DFT results

compound	space group	lab value	functional	result
Hf4GaGe7	I-4m2	-	DFT (r2SCAN)	energy above hull 0.0 meV/atom; cohesive energy 5.12 eV/atom; states at Fermi level 0.23 per eV per atom; unenhanced Sommerfeld coefficient 6.6 mJ/(mol K²); density 10.12 g/cm³; formation energy with spin-orbit coupling -0.499 eV/atom
lithium copper bromide Li₃Cu₂Br₆	R3̄m	-	r²SCAN+rVV10	energy above hull 46 meV/atom; cohesive energy 3.09 eV/atom; states at Fermi level 0.57 per eV per atom; unenhanced Sommerfeld coefficient 14.7 mJ/(mol K²); density 4.49 g/cm³
RhPt₉Cu₂ intermetallic	P4/mmm	-	DFT (r2SCAN)	energy above hull 4 meV/atom; cohesive energy 5.46 eV/atom; states at Fermi level 0.91 per eV per atom; unenhanced Sommerfeld coefficient 25.8 mJ/(mol K²); density 18.81 g/cm³; formation energy with spin-orbit coupling -0.088 eV/atom
Y₂ScPd₂ intermetallic	P4/mbm	-	DFT (r2SCAN)	energy above hull 33 meV/atom; cohesive energy 4.82 eV/atom; states at Fermi level 0.75 per eV per atom; unenhanced Sommerfeld coefficient 8.80 mJ/(mol K²); density 6.36 g/cm³
PtCuAg2	Pmm2	-	DFT (r2SCAN)	energy above hull 83 meV/atom; cohesive energy 3.84 eV/atom; states at Fermi level 0.29 per eV per atom; unenhanced Sommerfeld coefficient 2.76 mJ/(mol K²); density 12.82 g/cm³; formation energy with spin-orbit coupling 0.003 eV/atom
ThCF	C2/m	-	DFT (r2SCAN)	energy above hull 0.0 meV/atom; cohesive energy 6.96 eV/atom; states at Fermi level 0.22 per eV per atom; unenhanced Sommerfeld coefficient 1.53 mJ/(mol K²); density 9.30 g/cm³; formation energy with spin-orbit coupling -2.139 eV/atom
copper magnesium telluride Cu₃MgTe₄	P4̄3m	-	DFT (r2SCAN)	energy above hull 108 meV/atom; cohesive energy 3.03 eV/atom; states at Fermi level 0.60 per eV per atom; unenhanced Sommerfeld coefficient 11.28 mJ/(mol K²); density 6.08 g/cm³; formation energy with spin-orbit coupling -0.226 eV/atom
calcium magnesium germanide Ca₂Mg₆Ge₃	P6̄2m	-	DFT (r2SCAN)	energy above hull 119 meV/atom; cohesive energy 2.71 eV/atom; states at Fermi level 0.28 per eV per atom; unenhanced Sommerfeld coefficient 7.2 mJ/(mol K²); density 2.83 g/cm³
Sr6PS4	Cmcm	-	r²SCAN+rVV10	energy above hull 52 meV/atom; cohesive energy 4.56 eV/atom; states at Fermi level 0.03 per eV per atom; unenhanced Sommerfeld coefficient 0.7 mJ/(mol K²); density 3.57 g/cm³
Zr₄Co₂In₅ intermetallic	P2/m	-	DFT (r2SCAN)	energy above hull 0.0 meV/atom; cohesive energy 4.42 eV/atom; states at Fermi level 0.34 per eV per atom; unenhanced Sommerfeld coefficient 8.7 mJ/(mol K²); density 7.86 g/cm³
Mg₂MnAu₈ intermetallic	C2/m	-	DFT (r2SCAN)	energy above hull 31 meV/atom; cohesive energy 3.44 eV/atom; states at Fermi level 0.26 per eV per atom; unenhanced Sommerfeld coefficient 6.8 mJ/(mol K²); density 14.72 g/cm³; formation energy with spin-orbit coupling -0.355 eV/atom
barium manganese oxide BaMn₃O₆	C2/m	-	DFT (r2SCAN)	energy above hull 49 meV/atom; cohesive energy 5.18 eV/atom; states at Fermi level 0.15 per eV per atom; unenhanced Sommerfeld coefficient 3.5 mJ/(mol K²); density 5.76 g/cm³
La2YMg2	Cmmm	-	DFT (r2SCAN)	energy above hull 69 meV/atom; cohesive energy 3.11 eV/atom; states at Fermi level 0.84 per eV per atom; unenhanced Sommerfeld coefficient 9.90 mJ/(mol K²); density 4.49 g/cm³
iron telluride Fe₅Te₄	C2/m	-	DFT (r2SCAN)	energy above hull 51 meV/atom; cohesive energy 3.67 eV/atom; states at Fermi level 0.38 per eV per atom; unenhanced Sommerfeld coefficient 8.01 mJ/(mol K²); density 7.21 g/cm³; formation energy with spin-orbit coupling -0.064 eV/atom
TiPtAl intermetallic	P6₃/mmc	-	DFT (r2SCAN)	energy above hull 29 meV/atom; cohesive energy 5.62 eV/atom; states at Fermi level 0.36 per eV per atom; unenhanced Sommerfeld coefficient 2.52 mJ/(mol K²); density 9.58 g/cm³; formation energy with spin-orbit coupling -0.961 eV/atom
CaMg₄Cu₂ intermetallic	P4₂/mnm	-	DFT (r2SCAN)	energy above hull 58 meV/atom; cohesive energy 2.45 eV/atom; states at Fermi level 0.39 per eV per atom; unenhanced Sommerfeld coefficient 6.44 mJ/(mol K²); density 3.00 g/cm³
copper manganese titanium sulfide Cu₂Mn₃TiS₈	R3̄m	-	DFT (r2SCAN)	energy above hull 5 meV/atom; cohesive energy 4.20 eV/atom; states at Fermi level 0.39 per eV per atom; unenhanced Sommerfeld coefficient 12.9 mJ/(mol K²); density 4.03 g/cm³
La2RhIr3Ge4	P-4m2	-	DFT (r2SCAN)	energy above hull 0.0 meV/atom; cohesive energy 5.92 eV/atom; states at Fermi level 0.53 per eV per atom; unenhanced Sommerfeld coefficient 12.6 mJ/(mol K²); density 11.08 g/cm³; formation energy with spin-orbit coupling -0.892 eV/atom
Y₅ZrIr₆ intermetallic	Cmmm	-	DFT (r2SCAN)	energy above hull 25 meV/atom; cohesive energy 6.62 eV/atom; states at Fermi level 0.36 per eV per atom; unenhanced Sommerfeld coefficient 10.2 mJ/(mol K²); density 11.94 g/cm³; formation energy with spin-orbit coupling -0.845 eV/atom
barium calcium gold telluride BaCaAuTe₃	Cmcm	-	r²SCAN+rVV10	energy above hull 92 meV/atom; cohesive energy 3.91 eV/atom; states at Fermi level 0.53 per eV per atom; unenhanced Sommerfeld coefficient 7.44 mJ/(mol K²); density 6.52 g/cm³; formation energy with spin-orbit coupling -1.284 eV/atom
ScZnGa intermetallic	P6̄m2	-	DFT (r2SCAN)	energy above hull 44 meV/atom; cohesive energy 3.35 eV/atom; states at Fermi level 0.56 per eV per atom; unenhanced Sommerfeld coefficient 3.93 mJ/(mol K²); density 5.77 g/cm³
V₃W intermetallic	Cmcm	-	DFT (r2SCAN)	energy above hull 3 meV/atom; cohesive energy 5.54 eV/atom; states at Fermi level 1.07 per eV per atom; unenhanced Sommerfeld coefficient 10.08 mJ/(mol K²); density 10.01 g/cm³; formation energy with spin-orbit coupling -0.040 eV/atom
mercury tantalum sulfide HgTaS₂	R3̄m	-	r²SCAN+rVV10	energy above hull 54 meV/atom; cohesive energy 4.68 eV/atom; states at Fermi level 0.41 per eV per atom; unenhanced Sommerfeld coefficient 3.80 mJ/(mol K²); density 8.64 g/cm³; formation energy with spin-orbit coupling -0.851 eV/atom
Fe₂Pt₂Cu₃ intermetallic	C2/m	-	DFT (r2SCAN)	energy above hull 54 meV/atom; cohesive energy 4.77 eV/atom; states at Fermi level 0.47 per eV per atom; unenhanced Sommerfeld coefficient 7.70 mJ/(mol K²); density 12.68 g/cm³; formation energy with spin-orbit coupling -0.140 eV/atom
V₄SnC₂P	P6̄m2	-	DFT (r2SCAN)	energy above hull 73 meV/atom; cohesive energy 5.66 eV/atom; states at Fermi level 0.56 per eV per atom; unenhanced Sommerfeld coefficient 10.48 mJ/(mol K²); density 6.41 g/cm³; formation energy with spin-orbit coupling -0.595 eV/atom
Bi	Cmmm	Bi (R-3m): cohesive energy = 2.15 eV per atom, Sommerfeld coefficient = 0.008 mJ/(mol K²), density = 9.78 g/cm³	r²SCAN+rVV10	energy above hull 53 meV/atom; cohesive energy 2.49 eV/atom; states at Fermi level 0.49 per eV per atom; unenhanced Sommerfeld coefficient 1.15 mJ/(mol K²); density 10.19 g/cm³; formation energy with spin-orbit coupling 0.062 eV/atom
CuNiGeS₄	Imma	-	DFT (r2SCAN)	energy above hull 33 meV/atom; cohesive energy 3.87 eV/atom; states at Fermi level 0.26 per eV per atom; unenhanced Sommerfeld coefficient 4.27 mJ/(mol K²); density 4.57 g/cm³
rubidium iron uranium sulfide RbFeUS₃	Cmcm	-	DFT (r2SCAN)	energy above hull 0.0 meV/atom; cohesive energy 4.75 eV/atom; states at Fermi level 0.35 per eV per atom; unenhanced Sommerfeld coefficient 4.98 mJ/(mol K²); density 5.19 g/cm³; formation energy with spin-orbit coupling -1.459 eV/atom
Y4C2F	Imma	-	DFT (r2SCAN)	energy above hull 39 meV/atom; cohesive energy 5.85 eV/atom; states at Fermi level 0.40 per eV per atom; unenhanced Sommerfeld coefficient 6.58 mJ/(mol K²); density 4.98 g/cm³
Ti3Mo2Si3	Amm2	-	DFT (r2SCAN)	energy above hull 93 meV/atom; cohesive energy 5.54 eV/atom; states at Fermi level 0.59 per eV per atom; unenhanced Sommerfeld coefficient 11.12 mJ/(mol K²); density 5.91 g/cm³
Nb4VGe3	I4/mcm	-	DFT (r2SCAN)	energy above hull 0.0 meV/atom; cohesive energy 5.80 eV/atom; states at Fermi level 0.34 per eV per atom; unenhanced Sommerfeld coefficient 6.32 mJ/(mol K²); density 8.29 g/cm³
Cs₂MoI₅Br	I4mm	-	r²SCAN+U+rVV10	energy above hull 51 meV/atom; states at Fermi level 0.37 per eV per atom; unenhanced Sommerfeld coefficient 7.83 mJ/(mol K²); density 4.95 g/cm³; formation energy with spin-orbit coupling -1.068 eV/atom